Calculations on HgCdO2 (C2/m) with r2SCAN yield a formation energy of -0.85 eV atom⁻¹. With r2SCAN, we obtain for Sc2Pt2Al3Si (Cm) a formation energy of -1.03 eV atom⁻¹.